First-principles data

According to HSE, monoclinic BaGeO3 (C2/c) has a calculated band gap of 5.2 eV.
When unstrained TiN (rock-salt (B1), Fm-3m) is measured, the band gap is 0 eV (a metal, no gap). According to HISS, rock-salt TiN (Fm-3m) (+1.2% biaxial strain in the (111) plane) has a calculated band gap of 0.0 eV.
At the r²SCAN+U+rVV10 level, orthorhombic Cl8Na5V (Cmmm) shows a calculated band gap of 1.6 eV.
According to HSEsol, La2O2Se (P-3m1) (at 2 GPa) has a calculated band gap of 3.3 eV.
At the HSE06+D3 level, orthorhombic ordered AlSBr0.5I0.5 (Pmm2) shows a calculated band gap of 2.7 eV.
According to GW (G₀W₀@r²SCAN), Tm3ScS6 (C2/m) (remark: 4f levels left out) has a calculated band gap of 2.8 eV.
At the HISS level, rhombohedral AgCa2Pt3 (R-3m) shows a calculated band gap of 0.0 eV.
At the rVV10 level, monoclinic Se2Te (C2/m) ([001] axis strained by +2%, remaining dimensions unchanged) (remark: doubtful: the gap is so narrow that the bands may be crossed or inverted) shows a calculated band gap of 0.1 eV.
At the HSE level, tetragonal AuPtSc (I4mm) shows a calculated band gap of 0.0 eV.
According to r²SCAN, tetragonal AgPd9Sb2 (P4/mmm) has a calculated band gap of 0.0 eV.